{"formula": "Y2TiCoSi2 (yttrium titanium cobalt silicide)", "sg": "No. 115", "xc": "DFT-PBEsol", "unit cell volume [Å³]": 109.7, "number of formula units Z": 1}
{"formula": "Al3PAs2", "sg": "No. 44", "xc": "BLYP+D3(BJ)", "volume of the conventional unit cell (Z = 2) [Å³]": 265.1}
{"formula": "Ba2PbAmO6 (barium lead americium oxide)", "sg": "No. 2", "xc": "DFT-r2SCAN", "volume of the unit cell [Å³]": 162.4, "number of atoms in the cell": 10, "volume per atom [Å³]": 16.24}
{"formula": "CsErZnTe3 (cesium erbium zinc telluride)", "sg": "No. 63", "xc": "AM05", "unit cell volume (Z = 4) [Å³]": 857.0}
{"formula": "FeCu6GeS8", "sg": "No. 216", "xc": "PET-OMat-S (machine-learned potential)", "unit cell volume (Z = 4) [Å³]": 1151, "volume per atom [Å³]": 17.98}
{"formula": "Ti4Ta2CN2", "sg": "No. 5", "xc": "DFT-r2SCAN", "volume of the conventional unit cell (Z = 2) [Å³]": 229.8}
{"formula": "Pb2BiTaS6 (lead bismuth tantalum sulfide)", "sg": "No. 12", "xc": "PET-OMat-S (machine-learned potential)", "conventional cell volume (20 atoms) [Å³]": 508.4, "volume per atom [Å³]": 25.42}
{"formula": "Li-Hf-Pt-Tl compound LiHfPtTl", "sg": "No. 216", "xc": "MACE-MPA-0 (machine-learned potential)", "cell volume V (Z = 4) [Å³]": 276.7, "volume per atom [Å³]": 17.30}
{"formula": "Sc-Hf-Zr-Rh compound Sc2HfZrRh12", "sg": "No. 139", "xc": "DFT-r2SCAN", "unit cell volume [Å³]": 479.5, "number of formula units Z": 2}
{"formula": "IrGe2 (iridium germanide)", "sg": "No. 225", "xc": "DFT-PBEsol", "unit cell volume [Å³]": 206.1, "number of formula units Z": 4, "volume per atom [Å³]": 17.17}
{"formula": "Sr-Au compound Sr3Au8", "sg": "No. 71", "xc": "DFT-r2SCAN", "cell volume V [Å³]": 533.5, "number of formula units Z": 2, "volume per atom [Å³]": 24.25}
{"formula": "Mg3Ge2Se2", "sg": "No. 166", "xc": "r2SCAN+rVV10", "unit-cell volume (hexagonal axes, Z = 3) [Å³]": 488.5}